DFT results

Compound	Symmetry	Case	Functional	Remark	Result
MgSnAsP	I212121	Sn monovacancy (V_Sn)	r2SCAN+rVV10 with HSE06 band edges	further charges may be stable	unpaired electrons (charge +2) 0.00; unpaired electrons (charge +1) 1; unpaired electrons (charge 0) 0.00
LaScGe2O7	C2	-	r²SCAN	-	elastic constant (C46) 21.2 GPa